First-principles data

hybrid DFT (HSE06) gives Cs2NaSnSb2 in Ibam, no. 72 a computed Eg of 0.0 eV. DFT (r2SCAN) predicts that cadmium(II) selenide in Fm-3m, no. 225 (+2.4% biaxial (110) strain at constant perpendicular cell length) has an average nearest-neighbor distance ⟨dNN⟩ of 2.877 Å, a minimum first-shell distance around Cd of 2.877 Å and a distance from Cd to its farthest first-shell neighbor of 2.911 Å.